Simulation summary

- rhombohedral perovskite LaCuO3, biaxially strained by +1% in the (0001) plane, cell otherwise fixed: PBEsol (remark: doubtful) average in-plane stress (σ_xx + σ_yy)/2 (tensile > 0) 3.740 GPa
- SrMgZn2F8 in Cmmm, +2.4% biaxial strain in the (001) plane: r2SCAN+D4 average in-plane stress (σ_xx + σ_yy)/2 (tensile > 0) 3.381 GPa
- In6N4PAs in No. 156, biaxially strained by +2% in the (0001) plane, cell otherwise fixed: r2SCAN average in-plane stress (σ_xx + σ_yy)/2 (tensile > 0) 3.985 GPa